Computed values

Task: estimate the DFT-r2SCAN result for behierite (BO4Ta) (temperature: 300).
Answer: largest eigenvalue of κ_lat (r2SCAN, phonon BTE, T = 300 K) 51.99 W/m-K, isotopically pure average lattice thermal conductivity at 300 K (r2SCAN, BTE) 46.29 W/m-K, r2SCAN BTE 4ph share of heat-carrying phonon scattering at T = 300 K 2.2 %, mean free path above which phonons carry half of the heat at 300 K (Boltzmann transport, r²SCAN) 182.5 nm, a-axis lattice thermal conductivity at 300 K (r2SCAN, phonon BTE) 43.20 W/m-K and lattice thermal conductivity along the b axis at 300 K (BTE, r2SCAN) 43.20 W/m-K

Task: estimate the DFT-r2SCAN result for Hf3TiO8 [P-1].
Answer: largest eigenvalue of κ_lat (r2SCAN, phonon BTE, T = 300 K) 5.09 W/m-K